At the DFT (r2SCAN) level, Tl2In4Ga4Te19 (space group P-4, no. 81) (temperature: 600, carriers: electrons, doping: 19) shows a mobility of electrons at 600 K by AMSET along the second-best axis of 20 cm²/(V s), a share of polar phonons in the pure crystal's scattering of electrons at 600 K of 98 %, a rate at which polar phonons scatter electrons in the pure crystal at 600 K of 173.0 per ps, a mobility with 10¹⁹ electrons per cm³ at 600 K by AMSET of 20 cm²/(V s), a conductivity with 10¹⁹ electrons per cm³ at 600 K by AMSET of 33 S/cm and a peak power factor with electrons at 600 K by AMSET along the best axis of 7.0 μW/(cm K²).

According to DFT (r2SCAN), AgCd2GaSe2S2 (space group Cm, no. 8) (temperature: 600, carriers: electrons, doping: 19) has a mobility of electrons at 600 K by AMSET along the second-best axis of 82 cm²/(V s), a share of polar phonons in the pure crystal's scattering of electrons at 600 K of 95 %, a rate at which polar phonons scatter electrons in the pure crystal at 600 K of 99.0 per ps, a mobility with 10¹⁹ electrons per cm³ at 600 K by AMSET of 67 cm²/(V s), a conductivity with 10¹⁹ electrons per cm³ at 600 K by AMSET of 108 S/cm and a peak power factor with electrons at 600 K by AMSET along the best axis of 4.7 μW/(cm K²).